First-principles data

DFT-r2SCAN predicts that Ca2NiGa3 in No. 8 has a mean Bader charge (Ca) of 1.35 e, a mean Bader charge (Ni) of -0.82 e and a mean Bader charge (Ga) of -0.62 e.
DFT-r2SCAN gives ordered InAs0.8Sb0.2 in No. 160 (at 0.5 GPa) a lowest optical phonon at the zone centre (negative if imaginary) of 28.41 cm⁻¹.